| Crystal | Symmetry | Method | Principal EFG component V<sub>zz</sub> at the Li site [×10²¹ V/m²] | Quadrupole asymmetry parameter for lithium | Li NQCC (absolute value) [MHz] | Highest ν<sub>NQR</sub>(Li) [MHz] | Principal EFG component V<sub>zz</sub> at the Zn site [×10²¹ V/m²] | Quadrupole asymmetry parameter for zinc |
|---|---|---|---|---|---|---|---|---|
| LiZn2ReN4 | Pmn21 | r²SCAN | -0.052 | 0.68 | 0.050 | 0.027 | -0.76 | 0.93 |